Crystal; Symmetry; Theory; Result
Al₈NiHo₂; P4/mmm; r²SCAN; unit cell volume (Z = 1) 194.0 Å³
YNbO₄ (yttrium orthoniobate); P2₁/c; r²SCAN; "unit cell volume (Z = 2) 157.3 Å³; volume per atom 13.11 Å³"
Au₂Hf; I4/mmm; LAK; unit cell volume (Z = 2) 114.9 Å³
InCd; P4/nmm; PW91; "unit cell volume 100.7 Å³; number of formula units Z 2"
CdFe₄Mn₂Ge; R-3m; MACE-MPA-0 (machine-learned potential); "unit cell volume (hexagonal axes) 308.2 Å³; number of atoms in the cell 24; volume per atom 12.84 Å³"
SnSi3; Imm2; mBEEF; "unit cell volume 370.4 Å³; number of formula units Z 4"
TiPtCu; P4/nmm; r²SCAN+SOC; "unit cell volume 87.13 Å³; number of atoms in the cell 6"
AcLuTe3; Cmcm; HSE; "unit cell volume 687.6 Å³; number of formula units Z 4; volume per atom 34.38 Å³"
RhCdTlCl₆; P312; PET-MAD-S 1.6 (machine-learned potential); "unit cell volume 258.9 Å³; number of atoms in the cell 9; volume per atom 28.77 Å³"
NiZrTe2; P3m1; r²SCAN+rVV10; unit cell volume (4 atoms) 93.60 Å³
scheelite-type barium tungsten oxide; -; DFT-LDA; "unit cell volume 379.4 Å³; number of atoms in the cell 24"
Al₄Ni; C2/m; MS2; "unit cell volume 145.9 Å³; number of atoms in the cell 10"
SnBaTe₂; R-3m; revPBE; "unit cell volume (hexagonal axes, Z = 3) 480.0 Å³; volume per atom 40.00 Å³"
Pr₂LiO₃H; Immm; r²SCAN; "unit cell volume 163.9 Å³; number of formula units Z 2; volume per atom 11.71 Å³"
HgZnGeS4; I-4; r²SCAN+rVV10; "unit cell volume (14 atoms) 318.2 Å³; volume per atom 22.73 Å³"
Ni2GeO6; C2/m; LDA+U; "unit cell volume 172.1 Å³; number of formula units Z 2"